DFT results

Within r²SCAN+rVV10, C22H18CuLu2N2O18 in P-1 is found to have an average net Bader charge per N atom of -1.33 e, an average net Bader charge per H atom of 0.21 e, an average net Bader charge per Lu atom of 2.31 e, an average net Bader charge per Cu atom of 1.20 e, an average net Bader charge per C atom of 0.72 e and an average net Bader charge per O atom of -1.27 e.
Sc6GeSi2Se3 in C2/m was studied in DFT-r2SCAN, where its average net Bader charge per Sc atom equals 1.62 e, its average net Bader charge per Ge atom equals -1.82 e, its average net Bader charge per Si atom equals -1.85 e and its average net Bader charge per Se atom equals -1.40 e.
C2H8NO2P in P21/c was studied in r²SCAN+rVV10, where its average net Bader charge per C atom equals -0.56 e, its average net Bader charge per H atom equals 0.24 e, its average net Bader charge per P atom equals 3.47 e, its average net Bader charge per O atom equals -1.54 e and its average net Bader charge per N atom equals -1.21 e.
NaPrSe2 in R-3m was studied in r²SCAN+rVV10, where its average net Bader charge per Na atom equals 0.86 e, its average net Bader charge per Pr atom equals 1.89 e and its average net Bader charge per Se atom equals -1.37 e.
B-type dysprosium sesquioxide was studied in DFT-r2SCAN, where its average net Bader charge per Dy atom equals 2.15 e and its average net Bader charge per O atom equals -1.43 e.
Na3Fe5O9 in C2/c was studied in r²SCAN+U, where its average net Bader charge per Na atom equals 0.88 e, its average net Bader charge per Fe atom equals 1.82 e and its average net Bader charge per O atom equals -1.31 e.
Within DFT-r2SCAN, LaAl12O19 in P63mc is found to have an average net Bader charge per La atom of 1.88 e, an average net Bader charge per Al atom of 2.57 e and an average net Bader charge per O atom of -1.72 e.
SrCoGa in P4/nmm was studied in r²SCAN+rVV10, where its average net Bader charge per Sr atom equals 1.24 e, its average net Bader charge per Co atom equals -0.39 e and its average net Bader charge per Ga atom equals -0.85 e.
Within r²SCAN+rVV10, SiCl2 in C2/c is found to have an average net Bader charge per Si atom of 1.50 e and an average net Bader charge per Cl atom of -0.75 e.
Within r²SCAN+U, Cs2NiPd3F12 in C2/m is found to have an average net Bader charge per Cs atom of 0.95 e, an average net Bader charge per Ni atom of 1.53 e, an average net Bader charge per Pd atom of 1.52 e and an average net Bader charge per F atom of -0.67 e.
Within r²SCAN+U, orthorhombic SmTiO3 is found to have an average net Bader charge per Sm atom of 2.17 e, an average net Bader charge per Ti atom of 2.04 e and an average net Bader charge per O atom of -1.40 e.
Within r²SCAN+rVV10, ZrSnSe3S in Pmn21 is found to have an average net Bader charge per Zr atom of 2.12 e, an average net Bader charge per Sn atom of 1.40 e, an average net Bader charge per Se atom of -0.82 e and an average net Bader charge per S atom of -1.07 e.
Within DFT-r2SCAN, Ti6WAl3 in P21/m is found to have an average net Bader charge per Ti atom of 0.84 e, an average net Bader charge per W atom of -2.06 e and an average net Bader charge per Al atom of -0.99 e.
Within r²SCAN+U, Ag3NpF8 in I4/mmm is found to have an average net Bader charge per Ag atom of 0.98 e, an average net Bader charge per Np atom of 2.89 e and an average net Bader charge per F atom of -0.73 e.
Mg3Sn in P63/mmc was studied in DFT-r2SCAN, where its average net Bader charge per Mg atom equals 1.10 e and its average net Bader charge per Sn atom equals -3.30 e.
Within r²SCAN+rVV10, Sr6BiSb2P in P21/c is found to have an average net Bader charge per Sr atom of 1.39 e, an average net Bader charge per Bi atom of -2.03 e, an average net Bader charge per Sb atom of -2.10 e and an average net Bader charge per P atom of -2.13 e.
Within r²SCAN+rVV10, Ac2NCl3 in Ibam is found to have an average net Bader charge per Ac atom of 2.14 e, an average net Bader charge per N atom of -1.84 e and an average net Bader charge per Cl atom of -0.81 e.
Ca2LaNi3Pt6 in R-3m was studied in DFT-r2SCAN, where its average net Bader charge per Ca atom equals 1.39 e, its average net Bader charge per La atom equals 1.68 e, its average net Bader charge per Ni atom equals 0.09 e and its average net Bader charge per Pt atom equals -0.79 e.
Within r²SCAN+rVV10, FrFe2Te3 in Cmcm is found to have an average net Bader charge per Fr atom of 0.79 e, an average net Bader charge per Fe atom of 0.63 e and an average net Bader charge per Te atom of -0.68 e.
Within DFT-r2SCAN, La2Ru2GaSn in Cm is found to have an average net Bader charge per La atom of 1.26 e, an average net Bader charge per Ru atom of -0.97 e, an average net Bader charge per Ga atom of -0.19 e and an average net Bader charge per Sn atom of -0.38 e.
Cr3FeRh4 in I4/mmm was studied in DFT-r2SCAN, where its average net Bader charge per Cr atom equals 0.84 e, its average net Bader charge per Fe atom equals 0.50 e and its average net Bader charge per Rh atom equals -0.76 e.
Within DFT-r2SCAN, Gd2Si4CN6 in P21/c is found to have an average net Bader charge per Gd atom of 2.05 e, an average net Bader charge per Si atom of 3.10 e, an average net Bader charge per C atom of -2.92 e and an average net Bader charge per N atom of -2.26 e.
Sc3AuZn in Cmcm was studied in DFT-r2SCAN, where its average net Bader charge per Sc atom equals 1.27 e, its average net Bader charge per Au atom equals -2.30 e and its average net Bader charge per Zn atom equals -1.26 e.
Within DFT-r2SCAN, Ti2CoIr2CuGa2 in P-4m2 is found to have an average net Bader charge per Ti atom of 1.49 e, an average net Bader charge per Co atom of -0.15 e, an average net Bader charge per Ir atom of -1.70 e, an average net Bader charge per Cu atom of -0.17 e and an average net Bader charge per Ga atom of 0.37 e.
Within DFT-r2SCAN, LaPdIrO6 in P-31c is found to have an average net Bader charge per La atom of 2.29 e, an average net Bader charge per Pd atom of 1.51 e, an average net Bader charge per Ir atom of 2.08 e and an average net Bader charge per O atom of -0.98 e.
Within r²SCAN+U, In3UBr7 in P1 is found to have an average net Bader charge per In atom of 0.75 e, an average net Bader charge per U atom of 2.26 e and an average net Bader charge per Br atom of -0.64 e.
C12H11ClN2O3 in P21 was studied in r²SCAN+rVV10, where its average net Bader charge per C atom equals 0.25 e, its average net Bader charge per H atom equals 0.23 e, its average net Bader charge per O atom equals -1.22 e, its average net Bader charge per N atom equals -0.84 e and its average net Bader charge per Cl atom equals -0.24 e.
LaNi10Si2 in Immm was studied in DFT-r2SCAN, where its average net Bader charge per La atom equals 1.42 e, its average net Bader charge per Ni atom equals -0.19 e and its average net Bader charge per Si atom equals 0.23 e.
Ti5InAl4 in P4/mmm was studied in DFT-r2SCAN, where its average net Bader charge per Ti atom equals 0.77 e, its average net Bader charge per In atom equals -0.78 e and its average net Bader charge per Al atom equals -0.77 e.
Tm2Ni2In in Cmmm was studied in DFT-r2SCAN, where its average net Bader charge per Tm atom equals 1.48 e, its average net Bader charge per Ni atom equals -1.06 e and its average net Bader charge per In atom equals -0.84 e.
Within DFT-r2SCAN, Pd3Ag2Sb2 in R-3m is found to have an average net Bader charge per Pd atom of -0.32 e, an average net Bader charge per Ag atom of 0.08 e and an average net Bader charge per Sb atom of 0.40 e.
Within r²SCAN+U, brownmillerite Sr2Fe2O5 in Ima2 is found to have an average net Bader charge per Sr atom of 1.60 e, an average net Bader charge per Fe atom of 1.80 e and an average net Bader charge per O atom of -1.36 e.